Crystal & Theory & Remark & Aggregate compressional wave velocity VP [km/s] & Isotropic aggregate VS [km/s] & Debye temperature from elastic constants [K] \\
\hline
rock-salt neptunium nitride & r2SCAN & doubtful & 4.200 & 1.902 & 257.7 \\